Na3Nd3ZrSe8 (space group R-3m) by r²SCAN+rVV10 -> electron mass (in the ab plane) 0.48 m_e, electron mass (along c) 1.9 m_e
CuRbCs4O2Se (space group P4/mmm) by r²SCAN+rVV10 -> distance to the next valence band 0.00 eV